Computed values

According to r2SCAN+U, TlIn2PuCl6 (P21/c) has an E_hull of 38 meV atom⁻¹ and a density ρ of 4.53 g/cm³.